| crystal | symmetry | method | unit cell volume [Å³] | number of atoms in the cell |
|---|---|---|---|---|
| hexagonal ordered In₀.₅Ga₀.₅Se | P6̄m2, #187 | PBE+D3(BJ) | 215.0 | 8 |